Calculations on CaMg3S4 [Pm-3m] with PET-OMAD-S (machine-learned potential) yield a volume per atom of 18.8 A^3/atom.

Calculations on cubic La3AlBr3 [Pm-3m] with r²SCAN+rVV10 yield a volume per atom of 33.1 A^3/atom.

With DFT (LDA), we obtain for tetragonal HfZrBSi [P4/mmm] a volume per atom of 16.1 A^3/atom.

Calculations on trigonal ZrTaCN [P3m1] with DFT-PBEsol yield a volume per atom of 11.4 A^3/atom.

Calculations on monoclinic SnSi2GeO8 [P2] with DFT-PBEsol yield a volume per atom of 9.1 A^3/atom.

With DFT (r2SCAN), we obtain for monoclinic samarium orthotantalate (SmTaO4) [P2/c] a volume per atom of 12.9 A^3/atom.

Calculations on SrFe2Si2 [I4/mmm] with DFT (r2SCAN) yield a volume per atom of 17.8 A^3/atom.

With DFT-PBEsol, we obtain for rhombohedral Hf2W3N5 [R-3m] a volume per atom of 10.6 A^3/atom.